With r2SCAN+rVV10, we obtain for KBSe2 (R-3c) an energy above hull of 1 meV/atom, a cohesive energy of 3.91 eV/atom and a density of 3.15 g/cm³.
With DFT-r2SCAN, we obtain for Ga₄Ge₄La₃ (Immm, orthorhombic) a wavelength (dip in reflectance) of 450 nm and a reflectance (dip in reflectance) of 51 %.
Calculations on zircon-type lutetium vanadate ([001] axis strained uniaxially by +1.2%) with HSE06+BSE (remark: doubtful) yield a binding energy of the lowest direct exciton of 1.038 eV and a refractive index at 589 nm with excitons of 2.201.
With DFT-r2SCAN, we obtain for CaCoLaMg₂ (P4/mmm, tetragonal) a Neel temperature of 156 K, a mean field temperature of 200 K, a magnon bandwidth of 257 meV and a fastest magnon speed of 96 km/s.